First-principles data

Q: What does SevenNet-0+D3(BJ) (machine-learned potential) give for B4 MgSe (under uniaxial strain of +1.5% in the [112̄0] direction, other dimensions fixed)?
A: The strain energy is 1.305 meV atom⁻¹ and the uniaxial stress (tension positive) is 1.086 GPa.

Q: What does GGA-PBEsol give for macedonite (PbTiO₃) (sheared by +1.5% between the [001] and [100] axes)?
A: The strain energy is 0.488 meV atom⁻¹ and the τ is 0.822 GPa.

Q: What does SevenNet-l3i5 (machine-learned potential) give for SnSbSe2 (space group P21/m) (-1.5% biaxial strain in the (001) plane)?
A: The strain energy is 1.079 meV atom⁻¹ and the average in-plane normal stress (+ tensile, − compressive) is -0.420 GPa.

Task: estimate the MACE-MPA-0 (machine-learned potential) result for Co2Ni2Cu3 (space group Imm2) (-1.5% uniaxial strain along [001], other dimensions held).
Answer: strain energy 2.515 meV atom⁻¹ and uniaxial stress (tension positive) -4.866 GPa

Q: What does PET-MAD-S 1.6+D3(BJ) (machine-learned potential) give for Si2C3 (space group C2/m) (+2% uniaxial strain along [100])?
A: The strain energy is 4.822 meV atom⁻¹ and the uniaxial stress (tension positive) is 7.521 GPa.

Task: estimate the SevenNet-0 (machine-learned potential) result for TaCo₂Al (space group Fm3̄m) (-1.5% [110] uniaxial strain).
Answer: strain energy -0.400 meV atom⁻¹ and uniaxial stress (tension positive) 0.016 GPa

Task: estimate the r²SCAN result for Ga2BP3 (space group P3m1) (-2.25% biaxial strain in the (0001) plane, other dimensions held).
Answer: strain energy 14.23 meV atom⁻¹ and average in-plane normal stress (+ tensile, − compressive) -6.087 GPa

Task: estimate the GAM result for SrRu₂O₆ (space group P3̄1m) (+1.6% biaxial strain in (101̄0), no Poisson relaxation).
Answer: strain energy 3.523 meV atom⁻¹ and average in-plane normal stress (+ tensile, − compressive) 2.919 GPa

Task: estimate the r²SCAN result for Rb₂AgBiBr₆ (space group Fm3̄m) (under uniaxial strain of +2% in the [111] direction, other dimensions fixed).
Answer: strain energy 1.332 meV atom⁻¹ and uniaxial stress (tension positive) 0.640 GPa

Task: estimate the GGA-PBEsol result for cubic Sr₂Si (space group Fm3̄m) ((001) in-plane biaxial strain of -1.6%).
Answer: strain energy 5.010 meV atom⁻¹ and average in-plane normal stress (+ tensile, − compressive) -1.253 GPa

Q: What does MACE-MPA-0 (machine-learned potential) give for cubic BaVO₃ (-1.5% [111] uniaxial strain)?
A: The strain energy is 2.349 meV atom⁻¹ and the uniaxial stress (tension positive) is -3.929 GPa.

Task: estimate the WC result for ordered Sn₀.₂₅Si₀.₇₅ (space group Pmmn) (-1.5% [010] uniaxial strain).
Answer: strain energy 2.047 meV atom⁻¹ and uniaxial stress (tension positive) -1.861 GPa

Task: estimate the MACE-MPA-0 (machine-learned potential) result for rhombohedral BiFeO₃ (space group R3c) (-3% biaxial strain in (0001), no Poisson relaxation).
Answer: strain energy 23.75 meV atom⁻¹ and average in-plane normal stress (+ tensile, − compressive) -9.881 GPa

Task: estimate the MACE-MPA-0 (machine-learned potential) result for CrRh3 (space group Pm-3m) (+2% biaxial strain in the (001) plane, other dimensions held).
Answer: strain energy 19.92 meV atom⁻¹ and average in-plane normal stress (+ tensile, − compressive) 10.84 GPa

Task: estimate the r²SCAN result for Cd₂Zn₃S₃Se₂ (space group Imm2) ((010) in-plane biaxial strain of +3%).
Answer: strain energy 14.60 meV atom⁻¹ and average in-plane normal stress (+ tensile, − compressive) 3.333 GPa

Q: What does MACE-MPA-0 (machine-learned potential) give for SrAuSb (space group P6̄m2) (-1.6% [112̄0] uniaxial strain)?
A: The strain energy is 1.896 meV atom⁻¹ and the uniaxial stress (tension positive) is -1.321 GPa.

Q: What does SevenNet-l3i5 (machine-learned potential) give for KCdCrBr₆ (space group P312) ((0001) in-plane biaxial strain of -1%)?
A: The strain energy is 0.790 meV atom⁻¹ and the average in-plane normal stress (+ tensile, − compressive) is -0.368 GPa.

Task: estimate the r²SCAN result for SrNbNO₂ (space group I4cm) (-1% [110] uniaxial strain).
Answer: strain energy 1.031 meV atom⁻¹ and uniaxial stress (tension positive) -2.475 GPa

Q: What does PET-OMat-S (machine-learned potential) give for Ta₂IrNi₈ (space group C2/m) ((001) in-plane biaxial strain of +0.75%)?
A: The strain energy is 1.513 meV atom⁻¹ and the average in-plane normal stress (+ tensile, − compressive) is 2.603 GPa.

Task: estimate the HSE06 result for MoGe2 (space group P6222) (+1.5% biaxial strain in the (0001) plane, other dimensions held).
Answer: strain energy 8.318 meV atom⁻¹ and average in-plane normal stress (+ tensile, − compressive) 5.737 GPa

Q: What does PBEsol+D3 give for Al2NP (space group R3m) (+0.8% biaxial strain in the (10-10) plane)?
A: The strain energy is 1.375 meV atom⁻¹ and the average in-plane normal stress (+ tensile, − compressive) is 1.889 GPa.

Task: estimate the PET-OMat-S+D3(BJ) (machine-learned potential) result for WSSe (space group P3m1) (+1.5% biaxial strain in (0001), no Poisson relaxation).
Answer: strain energy 6.404 meV atom⁻¹ and average in-plane normal stress (+ tensile, − compressive) 3.613 GPa

Task: estimate the CHGNet 0.3.0 (machine-learned potential) result for orthorhombic Ta₃N₅ ((100) in-plane biaxial strain of +1%).
Answer: strain energy 1.968 meV atom⁻¹ and average in-plane normal stress (+ tensile, − compressive) 2.422 GPa

Q: What does PET-OMat-S (machine-learned potential) give for GdMnSi (space group P4/nmm) ((100) in-plane biaxial strain of -0.5%)?
A: The strain energy is 0.276 meV atom⁻¹ and the average in-plane normal stress (+ tensile, − compressive) is -0.499 GPa.